First-principles data

At the optPBE-vdW level, Ir3Mg (space group Imm2) shows a cell volume (8 atoms) of 119.1 Å³.
At the MACE-MPA-0 (machine-learned potential) level, monoclinic scandia shows a cell volume V (Z = 6) of 341.2 Å³.
According to PET-MAD-S 1.6 (machine-learned potential), Al7Ir (space group Cmmm) has a unit-cell volume of 237.7 Å³ and a number of atoms in the cell of 16.
At the DFT (PBE) level, Cd5S4Te (space group R3m) shows a unit cell volume (hexagonal axes) of 848.9 Å³ and a number of atoms in the cell of 30.
At the PET-MAD-S 1.6+D3(BJ) (machine-learned potential) level, La2SSe2 (space group Immm) shows a unit cell volume of 328.7 Å³ and a number of formula units Z of 2.
According to DFT (PBEsol), ZnCdO2 (space group R3m) has a conventional cell volume (hexagonal axes, 12 atoms) of 167.0 Å³.
According to r2SCAN+rVV10, Al2NaAs2 (space group R-3m) has a cell volume (hexagonal axes) of 330.4 Å³ and a number of formula units Z of 3.
According to PET-OMAD-S (machine-learned potential), InGa2PAs2 (space group P3m1) has a cell volume of 283.5 Å³ and a number of atoms in the cell of 12.
At the r2SCAN+U level, FeCrO5P (space group C2/c) shows a unit cell volume (Z = 4) of 353.0 Å³.
At the r2SCAN meta-GGA level, Pd5Ni (space group P4/mmm) shows a volume of the conventional unit cell of 85.74 Å³, a number of atoms in the cell of 6 and a volume per atom of 14.29 Å³.
At the r2SCAN+rVV10 level, Ba2OSe (space group P4/nmm) shows a volume of the conventional unit cell of 232.6 Å³ and a number of formula units Z of 2.
At the DFT (PBE) level, Cs2BaEuBr6 (space group P21/c) shows a conventional cell volume (Z = 2) of 884.0 Å³.